{"compound": "AgBr6Cs2Sc", "space_group": "Fm-3m, cubic", "method": "PET-MAD-S 1.6 (machine-learned potential)", "unit cell volume (40 atoms) [Å³]": 1335}
{"compound": "Zr6Ga2Al", "space_group": "P-62m", "method": "DFT (r2SCAN)", "unit cell volume (9 atoms) [Å³]": 188.3}
{"compound": "Co2Ge2NiRu", "space_group": "P3m1, trigonal", "method": "GAM", "remark": "doubtful", "unit cell volume (6 atoms) [Å³]": 72.29}
{"compound": "η-AuSn4", "space_group": "Ccce, orthorhombic", "method": "DFT (PBEsol)", "unit cell volume [Å³]": 498.3, "number of atoms in the cell": 20}
{"compound": "Cs3Sb2", "space_group": "C2/c", "method": "r2SCAN+rVV10", "unit cell volume [Å³]": 961.4, "number of atoms in the cell": 20}
{"compound": "HfOs2P2V", "space_group": "P-62m, hexagonal", "method": "DFT (r2SCAN)", "unit cell volume [Å³]": 256.1, "number of formula units Z": 3}
{"compound": "GaP3Sb2", "space_group": "P-6m2, hexagonal", "method": "DFT (PBEsol)", "unit cell volume [Å³]": 147.1, "number of formula units Z": 1, "volume per atom [Å³]": 24.52}
{"compound": "Ru2Si2U", "space_group": "I4/mmm, tetragonal", "method": "optB88-vdW", "unit cell volume (10 atoms) [Å³]": 165.9, "volume per atom [Å³]": 16.59}
{"compound": "Bi3GaSeTe5", "space_group": "Pm, monoclinic", "method": "r2SCAN+rVV10", "unit cell volume [Å³]": 325.0, "number of atoms in the cell": 10}
{"compound": "MnO4V", "space_group": "Cmcm, orthorhombic", "method": "DFT (LDA)", "unit cell volume (24 atoms) [Å³]": 250.4}
{"compound": "CaMgMnO4", "space_group": "Fmm2, orthorhombic", "method": "SevenNet-0 (machine-learned potential)", "unit cell volume (Z = 4) [Å³]": 318.4, "volume per atom [Å³]": 11.37}
{"compound": "TlInF6", "space_group": "P1", "method": "DFT (r2SCAN)", "unit cell volume [Å³]": 107.4, "number of formula units Z": 1}
{"compound": "Au4GaSb2Sn", "space_group": "I4/mmm, tetragonal", "method": "DFT (PBEsol)", "unit cell volume (16 atoms) [Å³]": 348.2}
{"compound": "Ce3NaRb2S6", "space_group": "C2/m, monoclinic", "method": "PET-OMat-S (machine-learned potential)", "unit cell volume [Å³]": 693.6, "number of formula units Z": 2}
{"compound": "Ca3In2O6", "space_group": "I4/mmm", "method": "hybrid DFT (HSE06)", "unit cell volume (22 atoms) [Å³]": 318.7}
{"compound": "Lu5Si3", "space_group": "P6_3/mcm, hexagonal", "method": "revPBE+D3", "unit cell volume (Z = 2) [Å³]": 342.9}
{"compound": "La5V3O7S6", "space_group": "Pmmn", "method": "DFT (r2SCAN)", "unit cell volume (42 atoms) [Å³]": 701.8}
{"compound": "TaWZrS6", "space_group": "Cm", "method": "rev-vdW-DF2", "unit cell volume [Å³]": 353.5, "number of atoms in the cell": 18}
{"compound": "Ag3Zn", "space_group": "I4/mmm, tetragonal", "method": "PET-OMAD-S (machine-learned potential)", "unit cell volume (Z = 2) [Å³]": 127.2}
{"compound": "ordered W0.5Mo0.5O2", "space_group": "Cmmm, orthorhombic", "method": "r2SCAN+U", "unit cell volume [Å³]": 141.4, "number of atoms in the cell": 12}
{"compound": "Ba2Bi2Zn", "space_group": "Ibam, orthorhombic", "method": "DFT (r2SCAN)", "unit cell volume [Å³]": 760.7, "number of formula units Z": 4}
{"compound": "Bi6Nb5Ta", "space_group": "Cm, monoclinic", "method": "PET-MAD-S 1.6 (machine-learned potential)", "unit cell volume (24 atoms) [Å³]": 552.2, "volume per atom [Å³]": 23.01}
{"compound": "IrCu2Al3", "space_group": "P-3m1", "method": "BLYP", "unit cell volume [Å³]": 84.05, "number of atoms in the cell": 6}
{"compound": "O16PbSi4Th3", "space_group": "P-4m2, tetragonal", "method": "r2SCAN+rVV10", "unit cell volume (24 atoms) [Å³]": 313.4}
{"compound": "Ca2In7Sn2", "space_group": "C2/m, monoclinic", "method": "DFT (r2SCAN)", "unit cell volume [Å³]": 603.2, "number of atoms in the cell": 22, "volume per atom [Å³]": 27.42}
{"compound": "Ge5O12Pb", "space_group": "P-31m, trigonal", "method": "DFT (r2SCAN)", "unit cell volume (18 atoms) [Å³]": 178.7}
{"compound": "Al2Ba3O6", "space_group": "I4/mmm, tetragonal", "method": "SevenNet-0 (machine-learned potential)", "unit cell volume (Z = 2) [Å³]": 335.4, "volume per atom [Å³]": 15.25}
{"compound": "CoLuRh", "space_group": "Imma, orthorhombic", "method": "DFT (PBEsol)", "unit cell volume (Z = 4) [Å³]": 183.3}
{"compound": "Zr2Ge", "space_group": "I4/mmm", "method": "DFT (r2SCAN)", "unit cell volume [Å³]": 240.0, "number of atoms in the cell": 12}
{"compound": "AgN5Si2Ti2", "space_group": "P-3m1, trigonal", "method": "r2SCAN+rVV10", "unit cell volume [Å³]": 113.2, "number of atoms in the cell": 10}
{"compound": "Nb2PdTi3", "space_group": "P4/mmm, tetragonal", "method": "DFT (PBEsol)", "unit cell volume [Å³]": 97.36, "number of formula units Z": 1}
{"compound": "MoS6TaTi", "space_group": "P3m1, trigonal", "method": "rVV10", "unit cell volume (9 atoms) [Å³]": 173.6}